| Compound | Symmetry | System | Functional | Result |
|---|---|---|---|---|
| KAg2SbS4 | I-42m | neutral Ag vacancy, Ag-rich | r²SCAN+rVV10 | unrelaxed E<sub>form</sub> 0.59 eV |
| Au<sub>4</sub>Ge | Cmmm | - | r²SCAN | Au 5d electron count per atom (filled states) 9.7; band center ε_5d − E<sub>F</sub> of occupied Au states -4.57 eV; Ge 4s electron count per atom (filled states) 1.6; band center ε_4s − E<sub>F</sub> of occupied Ge states -9.33 eV; Ge 4p electron count per atom (filled states) 3.1; band center ε_4p − E<sub>F</sub> of occupied Ge states -4.56 eV |